| Crystal | Symmetry | Method | Remark | Result |
|---|---|---|---|---|
| orthorhombic AlCuPt | Ama2, No. 40 | DFT (PBEsol) | - | unit cell volume 161.3 Å³; number of atoms in the cell 12 |
| CdTe | P63/mmc | revPBE | - | conventional cell volume 120.8 Å³; number of formula units Z 2 |
| trigonal Cd2EuSb2 | P-3m1, No. 164 | MACE-MPA-0 (machine-learned potential) | - | cell volume (5 atoms) 150.9 Å³ |
| orthorhombic LaMoN3 | Pmc21, No. 26 | r2SCAN meta-GGA | - | unit cell volume 133.9 Å³; number of atoms in the cell 10; volume per atom 13.39 Å³ |
| monoclinic Cr2K3O6Y | C2/m, No. 12 | r2SCAN+U | - | unit cell volume (Z = 2) 319.0 Å³; volume per atom 13.29 Å³ |
| rhombohedral MgSe2Te3Zn4 | R3m, No. 160 | r2SCAN meta-GGA | - | cell volume V (hexagonal axes) 813.3 Å³; number of atoms in the cell 30; volume per atom 27.11 Å³ |
| rhombohedral BiGaO3 | R3c, No. 161 | r2SCAN meta-GGA | - | unit cell volume (hexagonal axes, 30 atoms) 364.5 Å³; volume per atom 12.15 Å³ |
| cubic tin monosulfide | Pm-3m, No. 221 | HSE06 hybrid DFT | - | unit cell volume (2 atoms) 43.66 Å³ |
| α-magnesium hydride | - | DFT-LDA | - | unit cell volume (Z = 2) 58.26 Å³ |
| monoclinic Fe7Ga3 | C2/m, No. 12 | r2SCAN meta-GGA | - | cell volume 246.1 Å³; number of formula units Z 2 |
| chalcostibite copper antimony disulfide | - | RPBE | - | conventional cell volume (Z = 4) 358.2 Å³; volume per atom 22.39 Å³ |
| triclinic CN6O20Pr10Si6 | P1, No. 1 | r2SCAN meta-GGA | - | cell volume V (43 atoms) 592.1 Å³ |
| Lu2Sc3N5 | Immm | PET-OMAD-S (machine-learned potential) | - | conventional cell volume (20 atoms) 235.4 Å³ |
| CuBeGeO4 | Pccm | r2SCAN meta-GGA | - | unit cell volume 147.7 Å³; number of formula units Z 2 |
| rhombohedral MnRh | R-3m, No. 166 | HSE06 hybrid DFT | not the ground state; doubtful | cell volume (hexagonal axes) 143.0 Å³; number of atoms in the cell 12 |
| orthorhombic BaCu4P2 | Cmmm, No. 65 | r2SCAN meta-GGA | - | conventional cell volume (Z = 2) 242.1 Å³ |
| CaAcZn2 | Fm-3m | DFT (PBEsol) | - | unit cell volume 419.8 Å³; number of atoms in the cell 16 |
| trigonal Al2GaN3 | P-3m1, No. 164 | r2SCAN meta-GGA | - | cell volume (Z = 2) 103.4 Å³ |
| tetragonal GeSn3 | P-4m2, No. 115 | r2SCAN meta-GGA | - | volume of the conventional unit cell 128.2 Å³; number of formula units Z 1 |
| monoclinic BaO8SnW2 | P21, No. 4 | r2SCAN+rVV10 | - | volume of the unit cell (Z = 2) 380.9 Å³; volume per atom 15.87 Å³ |
| LaY2Pd9 | P4/mmm | r2SCAN meta-GGA | - | cell volume (12 atoms) 211.4 Å³ |
| hexagonal Ga3Ge2O10Pr3S3 | P-62c, No. 190 | HSE06+D3 | - | unit cell volume 637.1 Å³; number of atoms in the cell 42 |
| trigonal Cr7S6Se3Zn2 | P-31m, No. 162 | r2SCAN meta-GGA | - | unit-cell volume (18 atoms) 307.1 Å³ |
| trigonal CsO8P2Re | P-3, No. 147 | r2SCAN meta-GGA | - | unit cell volume (Z = 1) 189.8 Å³ |